First-principles data

| Compound | Space group | System | Method | Remark | Result |
|---|---|---|---|---|---|
| Fe2PtCu | I4/mmm, tetragonal | - | DFT-r2SCAN | - | magnetisation μ0M 1.48 T; spin polarisation at the Fermi level -55 % |
| K2Mg(H2P2O7)2·2H2O | P-1, triclinic | temp. 300 K | DFT-r2SCAN | - | median velocity of the phonons responsible for heat conduction 2.1 km/s |
| HfNbS4 | C2/m | - | r2SCAN+rVV10 | - | orbital-resolved DOS at EF for Hf 5d (eV⁻¹ per Hf atom) 0.33; orbital-resolved DOS at EF for Nb 4d (eV⁻¹ per Nb atom) 1.28; orbital-resolved DOS at EF for S 3p (eV⁻¹ per S atom) 0.15 |
| YBr (yttrium monobromide) | R-3m, rhombohedral | - | r2SCAN+rVV10 | - | Y–Br nearest-neighbor distance 2.90 Å |
| CrH2F2 | C2/m, monoclinic | - | r2SCAN+SOC | - | mL(Cr) with the spin axis along [−0.73 0 1] -0.033 μ_B |
| rosiaite (lead metaantimonate) | - | free holes | HSE06+SOC | - | Seebeck coefficient at 300 K and a carrier concentration of 1e+18 cm⁻³ 502 uV/K; Seebeck coefficient at 300 K and a carrier concentration of 1e+19 cm⁻³ 306 uV/K; Seebeck coefficient at 300 K and a carrier concentration of 1e+20 cm⁻³ 131 uV/K; Seebeck coefficient at 300 K and a carrier concentration of 1e+21 cm⁻³ 42 uV/K |
| Sc2VPd9 | P4/mmm | - | DFT-r2SCAN | metallic, and in good metals electrons carry most of the heat | Pugh's ratio B/G 2.26; compressional wave velocity 5.17 km/s; transverse acoustic velocity 2.73 km/s; average elastic wave velocity vm 3.05 km/s; Debye temperature (ΘD) 366 K; minimum lattice thermal conductivity κ_min 0.96 W/(m K) |
| CaMn6P4 | P-6m2, hexagonal | - | DFT-r2SCAN | - | Mn–P nearest-neighbor distance 2.39 Å; Ca–P nearest-neighbor distance 2.87 Å |